## rock-salt sodium fluoride (Fm-3m, No. 225)
SevenNet-0 (machine-learned potential) results
unit cell volume: 103.5 Å³
number of atoms in the cell: 8

## HfTaMn3Co5Sb5 (R3m)
DFT (r2SCAN) results
cell volume (hexagonal axes, 45 atoms): 772.2 Å³

## AlO6ScW (P-31c, No. 163)
DFT-PBEsol results
cell volume V: 186.9 Å³
number of formula units Z: 2
volume per atom: 10.38 Å³

## Bi2S4Sb4Se3Te4Zn2 (P-3m1, No. 164)
r2SCAN+rVV10 results
cell volume: 523.6 Å³
number of atoms in the cell: 19

## FeSCl (C2/m)
rev-vdW-DF2 results
unit cell volume: 209.1 Å³
number of formula units Z: 4

## nickel perrhenate (P-3m1, No. 164)
rVV10 results
conventional cell volume (11 atoms): 170.6 Å³
volume per atom: 15.51 Å³

## Br6InMgRb (P312, No. 149)
PET-OMAD-S (machine-learned potential) results
volume of the unit cell (Z = 1): 315.4 Å³
volume per atom: 35.04 Å³

## NbRe2Ti (Fm-3m, No. 225)
DFT (r2SCAN) results
unit cell volume: 249.8 Å³
number of atoms in the cell: 16

## BaNi3O6 (C2/m, No. 12)
DFT (r2SCAN) results
volume of the conventional unit cell (Z = 2): 260.0 Å³
volume per atom: 13.00 Å³

## MgPb2SSeTe (Cm, No. 8)
DFT (r2SCAN) results
conventional cell volume (24 atoms): 665.7 Å³

## LiNaO6Ta2 (R3, No. 146)
DFT (LDA) results
unit-cell volume (hexagonal axes, 30 atoms): 345.8 Å³

## PtSSe (P-3m1, No. 164)
r2SCAN+D3(BJ) results
cell volume (6 atoms): 119.3 Å³

## F4LiV (I4_1md, No. 109)
SevenNet-l3i5 (machine-learned potential) results
cell volume: 276.4 Å³
number of atoms in the cell: 24

## Zr4CrFe3 (P4/mmm)
DFT-PBEsol results
volume of the unit cell (Z = 1): 124.8 Å³

## Ag2CdGeS2Se2 (Fmm2, No. 42)
hybrid DFT (HSE06) results
unit-cell volume (32 atoms): 796.3 Å³

## sudburyite (palladium antimonide) (P6_3/mmc, No. 194)
DFT-PBE results
unit-cell volume (4 atoms): 86.31 Å³
volume per atom: 21.58 Å³

## Hf2InTc (Fm-3m, No. 225)
DFT (r2SCAN) results
conventional cell volume: 307.7 Å³
number of atoms in the cell: 16

## CdGeLa2 (Amm2, No. 38)
PET-OMAD-S (machine-learned potential) results
cell volume V: 226.2 Å³
number of formula units Z: 2

## SiTiV (F-43m, No. 216)
DFT-PBEsol results
cell volume V: 208.4 Å³
number of atoms in the cell: 12

## AlPdPt2Zn2Zr3 (Amm2, No. 38)
DFT (r2SCAN) results
volume of the conventional unit cell: 313.9 Å³
number of atoms in the cell: 18

## AlAs3Ga3P (Cm, No. 8)
SevenNet-l3i5+D3(BJ) (machine-learned potential) results
cell volume V: 353.6 Å³
number of formula units Z: 2

## Al4As4SeZn (R3m, No. 160)
DFT (r2SCAN) results
unit cell volume (hexagonal axes, Z = 3): 685.8 Å³

## CsBiSeTe (R3m)
hybrid DFT (HSE06) results
unit-cell volume (hexagonal axes, Z = 3): 449.6 Å³
volume per atom: 37.46 Å³

## Br3CsCu2 (Cmcm, No. 63)
DFT (r2SCAN) results
volume of the unit cell (24 atoms): 704.6 Å³

## iridium monoboride (P4/nmm, No. 129)
optB88-vdW results
cell volume: 43.55 Å³
number of atoms in the cell: 4

## Cs3VTe3Se (Pnma)
r2SCAN+rVV10 results
volume of the conventional unit cell (32 atoms): 1340 Å³

## InPY2 (C2/m, No. 12)
N12 results
unit cell volume (8 atoms): 199.4 Å³

## MnFe2Al (P4/mmm)
HISS results
remark: doubtful
conventional cell volume: 57.13 Å³
number of formula units Z: 1

## Br2Cl2Cs2F2Sn (Fmmm, No. 69)
DFT-PBEsol results
unit cell volume: 1108 Å³
number of atoms in the cell: 36
volume per atom: 30.78 Å³

## COY3 (C2/m, No. 12)
DFT (r2SCAN) results
volume of the conventional unit cell: 377.2 Å³
number of formula units Z: 4

## tungsten carbide (P4/nmm, No. 129)
rVV10 results
volume of the conventional unit cell: 43.28 Å³
number of atoms in the cell: 4

## BaAg4 (I4/mmm)
DFT (r2SCAN) results
unit cell volume: 248.9 Å³
number of atoms in the cell: 10